DFT results

Crystal  Space group  Theory  Remark  Result
V$_9$TlGe$_2$  Pmmm  DFT (PBE)  -  magnetic moment 0.01 μB/formula unit
La$_2$CO  R$\bar{3}$m  r2SCAN meta-GGA  -  magnetic moment 0.00 μB/formula unit
β-indium(III) selenide  R$\bar{3}$m  r2SCAN+rVV10  -  net magnetic moment 0.00 μB per formula unit
R-manganese dioxide  -  DFT (PBE)  -  total spin moment 0.00 μB/formula unit
LaBiTa$_2$O$_8$  P1  r2SCAN+rVV10  -  total magnetic moment 0.00 μB per formula unit
Tl$_2$MnSnTe$_4$  I$\bar{4}$2m  r2SCAN+rVV10  -  magnetic moment 0.00 μB/formula unit
Mg2MnRuN4  C2/m  r2SCAN meta-GGA  -  net magnetic moment 0.00 μB/formula unit
Th$_3$Cu$_4$Si$_4$  Immm  r2SCAN meta-GGA  -  magnetic moment 0.00 μB per formula unit
B-type dysprosium oxide  -  r2SCAN meta-GGA  4f moments left out  total magnetic moment 0.00 μB per formula unit
AgZnCoF6  Cc  r2SCAN+U  -  magnetic moment 0.00 μB/formula unit
ZnSi$_2$PN$_5$  Cm  r2SCAN meta-GGA  -  magnetic moment 0.00 μB/formula unit
MnAl$_5$  P$\bar{6}$2m  r2SCAN meta-GGA  -  total magnetic moment per formula unit 0.00 μB